According to r2SCAN, Ca2CuPt3 (R-3m) has a unit-cell volume (hexagonal axes) of 324.4 Å³ and a number of atoms in the cell of 18.
According to PBEsol, tetragonal YCu₂O₄ (I4₁/a, No. 88) has a unit-cell volume of 300.2 Å³, a number of formula units Z of 4 and a volume per atom of 10.72 Å³.
At the PBEsol level, Au8Ag2InSn (C2/m) shows a unit cell volume (24 atoms) of 424.3 Å³ and a volume per atom of 17.68 Å³.
According to r2SCAN, LiSrP (R-3m) has a cell volume V (hexagonal axes, 18 atoms) of 484.4 Å³.
According to PBE, Au4C3 (R-3m) has a unit-cell volume (hexagonal axes) of 312.7 Å³ and a number of formula units Z of 3.
According to r2SCAN, rhombohedral ScInGa₂O₆ (R3, No. 146) has a cell volume V (hexagonal axes, Z = 3) of 326.4 Å³ and a volume per atom of 10.88 Å³.
At the PET-MAD-S 1.6 (machine-learned potential) level, SrLaGaO4 (I4mm) shows a unit cell volume (Z = 2) of 185.8 Å³.
At the HSE06 level, wurtzite MgS (P63mc) shows a cell volume of 90.80 Å³, a number of atoms in the cell of 4 and a volume per atom of 22.70 Å³.